First-principles data

* YPd3In2 (Pnma, #62): r²SCAN density of states at the Fermi level 0.36 per eV per atom
* Zr5Sb3 (Pnma): r²SCAN Zr-4d N(EF) per eV per Zr atom 0.79, Sb-5s N(EF) per eV per Sb atom 0.009, Sb-5p N(EF) per eV per Sb atom 0.12
* ZrCuSn (P63mc): r²SCAN+rVV10 atomic volume 18.6 Å³/atom
* Sr3CaSe4 (Cmmm): r²SCAN+rVV10 dν/dP of the highest-wavenumber mode 5.1 cm-1/GPa, γi of the highest-frequency mode 1.20, minimum of −∂ln ωi/∂ln V over modes with ωi ≥ 50 cm-1 -0.1, B0 48 GPa
* KNpH2F8 (P-1, #2): r²SCAN+rVV10 atomic volume 13.9 Å³/atom
* Mg3FeSi2O8 (P21/c, #14): HSE06 theoretical bandgap 3.98 eV
* PuRhAsH (P4/nmm, #129): r²SCAN DOS-weighted average of E − EF over occupied As 4s states -12.06 eV, 4p-projected electron count per As site in the occupied bands 3.3, DOS-weighted average of E − EF over occupied As 4p states -4.27 eV, 1s-projected electron count per H site in the occupied bands 1.0, DOS-weighted average of E − EF over occupied H 1s states -4.73 eV
* Bi3ScO7 (C2221, #20), p-type carriers: r²SCAN + spin-orbit coupling (remark: The undoped crystal's own electrons and holes change the coefficient by 10 μV/K or more up to 10²⁰ per cm³ at 300 K, up to 10²¹ at 600 K and up to 10²¹ at 900 K, and the second set's often at heavier doping and lower temperature too. Those values, of which some even have their sign reversed, hang on the overlap, and on giving electrons and holes the same relaxation time. r2SCAN can close a real gap. HSE06 gives these bands a gap of 0.12 eV) Seebeck coefficient at 600 K and a carrier concentration of 1e+18 cm⁻³ -40 uV/K, Seebeck coefficient at 600 K and a carrier concentration of 1e+19 cm⁻³ -38 uV/K, Seebeck coefficient at 600 K and a carrier concentration of 1e+20 cm⁻³ -12 uV/K, Seebeck coefficient at 600 K and a carrier concentration of 1e+21 cm⁻³ 95 uV/K
* Fm-3m BaS(100) on Fm-3m SrSe(100), fit 2: r²SCAN+rVV10 ideal work of separation (W_sep) 0.335 J m⁻², d_min (film–substrate) 3.35 Å, interface dipole barrier -0.332 eV
* LaZn2Al2 (I4/mmm, #139): r²SCAN mean Bader atomic volume of lanthanum 23.4 Å³, mean Bader atomic volume of zinc 21.8 Å³, mean Bader atomic volume of aluminum 16.8 Å³
* Ti3Pt/amorphous Al2O3: r²SCAN (remark: a learned potential made the glass) work function Φ of the detached electrode 3.63 eV, rigid work of separation 3.52 J m⁻²
* P3121 GaPO4(10-10) on I4122 CdAs2(110): r²SCAN+rVV10 d_min (film–substrate) 1.88 Å